[DFT (r2SCAN)] Sr2GaSiAs [P21/m]: cell volume = 292.6 Å³, number of atoms in the cell = 10
[DFT (r2SCAN)] Sc2Hf2O7 [C2/m]: cell volume = 318.6 Å³, number of formula units Z = 2
[PET-OMAD-S (machine-learned potential)] LuN [Fm-3m]: cell volume = 101.5 Å³, number of formula units Z = 4
[rigid-ion Morse (force field)] delafossite copper scandium oxide [R-3m]: cell volume (hexagonal axes, 12 atoms) = 152.7 Å³, volume per atom = 12.72 Å³
[PBE+D3(BJ)] 2H-tungsten diselenide: cell volume = 119.2 Å³, number of atoms in the cell = 6
[DFT (r2SCAN)] SrPtP [P21/c]: cell volume = 278.8 Å³, number of atoms in the cell = 12
[r²SCAN+U] Cu2MoO5 [C2/m]: cell volume = 426.9 Å³, number of atoms in the cell = 32
[PET-OMat-S (machine-learned potential)] Ba2AlGeP [P21/m]: cell volume = 334.4 Å³, number of formula units Z = 2
[DFT (r2SCAN)] Sr2Ca(PO4)2 [R-3m]: cell volume (hexagonal axes, Z = 3) = 483.6 Å³
[PBE+rVV10L] zinc-blende BP [F-43m]: cell volume = 93.52 Å³, number of atoms in the cell = 8, volume per atom = 11.69 Å³
[DFT (r2SCAN)] KVF6 [R-3]: cell volume (hexagonal axes) = 334.1 Å³, number of atoms in the cell = 24
[r²SCAN+U] Cr2Si5O12 [P-1]: cell volume (Z = 2) = 542.3 Å³
[r²SCAN+rVV10] KBiO2 [R-3m]: cell volume (hexagonal axes, 12 atoms) = 205.9 Å³
[DFT (r2SCAN)] MoGeSi [P4/nmm]: cell volume = 90.90 Å³, number of formula units Z = 2, volume per atom = 15.15 Å³
[hybrid DFT (HSE06)] LaY4Si2O12 [C2/m]: cell volume (38 atoms) = 475.4 Å³
[vdW-DF3-opt1] RbMg3ZnPAs2 [Pmm2]: cell volume = 188.7 Å³, number of formula units Z = 1, volume per atom = 23.59 Å³